Simulation summary

1. AgIn3Sb2Te2 (Cmm2): r2SCAN+rVV10 calculated minimum direct band gap 0.14 eV
2. RhCuZn2 (Fm-3m): r2SCAN real part of the dielectric constant at a wavelength of 633 nm -8.5, imaginary relative permittivity (2nk) at 633 nm 13
3. KOsH2Br8 (P-1), 189Os Mössbauer spectrum: r2SCAN+rVV10 isomer shift δ at the Os site referred to the iridium-189 source 0.34 mm/s
4. K2MoI4O14 (C2/c): r2SCAN E_hull 0.0 meV/atom, E_coh 3.46 eV atom⁻¹, D_calc 4.40 g/cm3, formation energy E_f calculated with spin–orbit coupling (SOC) -0.963 eV atom⁻¹
5. MnRhSnO6 (P42nm): HSE06 calculated band gap Eg 1.56 eV
6. CoP2 (P21/c): r2SCAN lattice thermal conductivity along the most conductive direction at room temperature (BTE, r2SCAN) 64.72 W/mK
7. Ba5As4 (Cmce), (100) surface, ending in As over 2 Ba, from the bulk band edges: r2SCAN+rVV10 VBM depth below vacuum 4.23 eV
8. alpha-TiO (001) surface, TiO-terminated, with Ti beneath: r2SCAN electron work function 3.11 eV [experiment: TiO (phase not stated): work function 4.7 eV (photoemission spectroscopy)]
9. Ni2AuCuN (P4/mmm): PBEsol+DMFT maximum long-time d-shell magnetic moment in the paramagnetic phase 0.159 μ_B, largest instantaneous d-shell magnetic moment 1.042 μ_B, quasi-particle mass in units of the bare band mass 1.553
10. Sr2MnZrO6 (Fm-3m): r2SCAN+U incompressibility 179 GPa
11. Ca3YZr2N6 (C2/m): r2SCAN magnetization M 0.00 Bohr magnetons per atom
12. TiMo6Ru (P4/mmm): Meep, on r2SCAN wire-grid extinction ratio (ER) at λ = 365 nm 41.3 dB, 365 nm transmittance as a wire-grid polarizer 64 %
13. RbScS2 (P63/mmc): r2SCANh calculated minimum direct band gap 3.654 eV
14. ZrSe3 (001) on top of ZnAl2Se4 (100): r2SCAN+rVV10 with HSE06 band edges barrier height for holes going from ZrSe3 to ZnAl2Se4 1.71 eV, barrier height for electrons going from ZnAl2Se4 to ZrSe3 -0.58 eV
15. BaSi2P2 (P42mc), Si vacancy, site 4e at 0.17 0.5 0.61, in the growth that favours it most: r2SCAN with HSE06 band edges (remark: further charges may be stable) defect formation energy at mid-gap 2.40 eV
16. Ta3Rh5 (Cmmm), +1.2% (010) biaxial strain: PET-OMat-S (machine-learned potential) energy difference ΔE with respect to the unstrained lattice 4.031 meV/atom, direction-averaged in-plane stress σip (positive for tension) 3.420 GPa
17. Y3Ni2IrIn3 (P-62m): r2SCAN Vzz(In) -1.15 ×10²¹ V/m², absolute value of eQV_zz/h at the indium nucleus 21.4 MHz, highest nuclear quadrupole resonance frequency of indium 3.57 MHz
18. C8H6Cl2O4 (Pnma), hydrogen vacancy defect, defect on 8d at 0.05, 0.53, 0.73, atomic chemical potentials from the phases the material would decompose to: r2SCAN+rVV10 with HSE06 band edges (remark: further charges may be stable) formation energy (charge +1, Fermi level at VBM) 0.61 eV, formation energy (charge 0, Fermi level at VBM) -0.05 eV, formation energy (charge -1, Fermi level at VBM) 2.44 eV
19. YOF (P21/c), carbon atom occupying an oxygen lattice site, in the growth limit that most favours this defect: r2SCAN with HSE06 band edges (remark: further charges may be stable) formation energy (charge -2, Fermi level at VBM) 12.13 eV
20. LaAu6In (Pmm2): r2SCAN number of electrons in occupied 5s states per In atom 1.3, band center ε_5s − EF of occupied In states -6.04 eV, number of electrons in occupied 5p states per In atom 2.3, band center ε_5p − EF of occupied In states -3.91 eV
21. Co3CuAl4 (P4/mmm): r2SCAN volume-specific absorption cross-section σ_abs/V of a small sphere in H₂O (400–700 nm) 19 μm²/μm³, volume-specific absorption cross-section σ_abs/V of a small sphere in H₂O (700–1350 nm) 6.1 μm²/μm³
22. CsOsH2Br8 (P-1): r2SCAN+rVV10 H rms displacement from equilibrium along a, ⟨u_a²⟩^(1/2), at 298 K 0.249 Å, rms vibrational amplitude of H in the b direction at 298 K 0.246 Å, rms thermal displacement of H atoms parallel to c at 298 K 0.203 Å, Br rms displacement from equilibrium along a, ⟨u_a²⟩^(1/2), at 298 K 0.179 Å, rms vibrational amplitude of Br in the b direction at 298 K 0.176 Å, rms thermal displacement of Br atoms parallel to c at 298 K 0.163 Å
23. MgS (R3m), N on S's site, site 3a at 0 0 0.08: r2SCAN with HSE06 band edges zero-phonon line (ZPL) for electron capture at q = 0 3.16 eV
24. Ga4BiAs3 (Amm2), hole transport: r2SCAN + spin-orbit coupling (remark: The undoped crystal's own electrons and holes change the coefficient by 10 μV/K or more up to 10¹⁹ per cm³ at 300 K, up to 10²⁰ at 600 K and up to 10²⁰ at 900 K, and the second set's often at heavier doping and lower temperature too. Those values, of which some even have their sign reversed, hang on the overlap, and on giving electrons and holes the same relaxation time. r2SCAN can close a real gap. HSE06 gives these bands a gap of 0.04 eV) maximum S²σ/τ at room temperature 5.2 ×10¹⁰ W/(m K² s), maximum S²σ/τ at 600 K 9.9 ×10¹⁰ W/(m K² s), maximum S²σ/τ at 900 K 16 ×10¹⁰ W/(m K² s)